r2SCAN with spin–orbit coupling predicts that VSb₂F₈ in C2/c has an orbital moments (spins along b, V) of -0.029 μB.
r2SCAN with spin–orbit coupling predicts that CaY2Co in P4/mmm has an orbital moments (spins along c, Co) of 0.055 μB and an orbital moments (spins along a, Co) of 0.055 μB.
r2SCAN with spin–orbit coupling gives VMnGa in P6₃/mmc an orbital moments (spins along c, V) of -0.023 μB and an orbital moments (spins along a, V) of -0.023 μB.
r2SCAN with spin–orbit coupling predicts that GaCr₄S₈ in F4̄3m has an orbital moments (spins along a, Cr) of -0.025 μB.
r2SCAN with spin–orbit coupling gives FePd₆Au in P4/mmm an orbital moments (spins along c, Au) of 0.016 μB and an orbital moments (spins along a, Au) of 0.009 μB.
r2SCAN with spin–orbit coupling gives Sc2CrAl3 in R-3m an orbital moments (spins along c, Sc) of -0.002 μB and an orbital moments (spins along a, Sc) of -0.002 μB.
r2SCAN with spin–orbit coupling predicts that ScZrMnNi₃ in R3m has an orbital moments (spins along c, Sc) of -0.005 μB and an orbital moments (spins along c, Ni) of 0.019 μB.
r2SCAN with spin–orbit coupling predicts that TiCoCuZn in F4̄3m has an orbital moments (spins along c, Co) of 0.052 μB and an orbital moments (spins along a, Co) of 0.053 μB.
r2SCAN with spin–orbit coupling predicts that Ta2V3Fe in R-3m has an orbital moments (spins along c, Fe) of 0.057 μB and an orbital moments (spins along a, Ta) of 0.003 μB.
r2SCAN with spin–orbit coupling gives Ti₂NbV in F4̄3m an orbital moments (spins along a, Nb) of -0.007 μB and an orbital moments (spins along a, V) of -0.033 μB.
r2SCAN with spin–orbit coupling gives CaCoTeO₆ in C2 an orbital moments (spins along [1 0 −0.70], Co) of -0.006 μB and an orbital moments (spins along [0.72 0 1], Co) of 0.043 μB.
r2SCAN with spin–orbit coupling gives Y₂Co₃Ge in P6₃/mmc an orbital moments (spins along c, Y) of -0.004 μB, an orbital moments (spins along c, Co) of 0.070 μB and an orbital moments (spins along a, Co) of 0.074 μB.
r2SCAN with spin–orbit coupling predicts that V6AlP in Pm-3 has an orbital moments (spins along a, V) of -0.002 μB.
r2SCAN with spin–orbit coupling predicts that HfTaCo₄ in F4̄3m has an orbital moments (spins along a, Hf) of -0.023 μB, an orbital moments (spins along a, Ta) of 0.014 μB and an orbital moments (spins along a, Co) of 0.092 μB.
r2SCAN with spin–orbit coupling gives ScCrRh₆ in P4/mmm an orbital moments (spins along c, Sc) of -0.002 μB and an orbital moments (spins along a, Sc) of -0.003 μB.
r2SCAN with spin–orbit coupling gives LaMnNiP₂ in I4̄m2 an orbital moments (spins along c, Ni) of 0.004 μB and an orbital moments (spins along a, Ni) of 0.009 μB.
r2SCAN with spin–orbit coupling gives Ni₂Pd₃Cu₃ in Immm an orbital moments (spins along a, Ni) of 0.069 μB and an orbital moments (spins along b, Ni) of 0.080 μB.
r2SCAN with spin–orbit coupling gives Ti5NbFe6 in Immm an orbital moments (spins along b, Nb) of -0.014 μB and an orbital moments (spins along c, Nb) of -0.014 μB.
r2SCAN with spin–orbit coupling gives FePdAl2 in P4/mmm an orbital moments (spins along c, Pd) of 0.001 μB and an orbital moments (spins along a, Pd) of 0.007 μB.
r2SCAN with spin–orbit coupling predicts that BaCoNiAs₂ in I4̄m2 has an orbital moments (spins along [1 −1 0], Co) of 0.074 μB and an orbital moments (spins along [110], Co) of 0.074 μB.
r2SCAN with spin–orbit coupling predicts that BaCuMnTe₃ in Cmcm has an orbital moments (spins along c, Cu) of -0.004 μB, an orbital moments (spins along c, Mn) of 0.037 μB and an orbital moments (spins along b, Cu) of -0.008 μB.
r2SCAN with spin–orbit coupling gives CrTiV2O6 in R3 an orbital moments (spins along c, Cr) of -0.024 μB and an orbital moments (spins along a, Cr) of -0.024 μB.
r2SCAN with spin–orbit coupling gives Mg₂MnVO₆ in P1 an orbital moments (spins along [−0.71 1 −0.56], Mn) of -0.022 μB and an orbital moments (spins along [−0.71 1 −0.56], V) of -0.005 μB.
r2SCAN with spin–orbit coupling gives LaSc₂Fe₉ in R3̄m an orbital moments (spins along c, La) of -0.014 μB, an orbital moments (spins along c, Sc) of -0.004 μB and an orbital moments (spins along a, Sc) of -0.003 μB.
r2SCAN with spin–orbit coupling gives VFe₂Rh in P4/mmm an orbital moments (spins along c, V) of -0.029 μB and an orbital moments (spins along a, V) of -0.026 μB.
r2SCAN with spin–orbit coupling predicts that Ba₂CuN₂ in I4/mmm has an orbital moments (spins along c, Cu) of 0.012 μB and an orbital moments (spins along a, Cu) of 0.021 μB.
r2SCAN with spin–orbit coupling gives CrPdAs in Pnma an orbital moments (spins along a, Pd) of 0.013 μB and an orbital moments (spins along b, Pd) of 0.014 μB.
r2SCAN with spin–orbit coupling predicts that Y₃TiFe₈ in R3m has an orbital moments (spins along c, Ti) of -0.022 μB and an orbital moments (spins along a, Ti) of -0.022 μB.
r2SCAN with spin–orbit coupling gives MnPd₃Cu₄ in I4/mmm an orbital moments (spins along c, Cu) of 0.004 μB and an orbital moments (spins along a, Cu) of 0.004 μB.
r2SCAN with spin–orbit coupling gives BaCo(AsO₄)₂ in R3̄ an orbital moments (spins along [−0.07 1 −0.05], Co) of 0.042 μB and an orbital moments (spins along [3 −2 −3], Co) of 0.017 μB.
r2SCAN with spin–orbit coupling gives La2CoRh4P3 in P-4m2 an orbital moments (spins along c, Co) of 0.068 μB and an orbital moments (spins along a, Co) of 0.076 μB.
r2SCAN with spin–orbit coupling predicts that Rb₂MnBrCl₅ in I4mm has an orbital moments (spins along c, Mn) of -0.002 μB and an orbital moments (spins along c, Br) of -0.002 μB.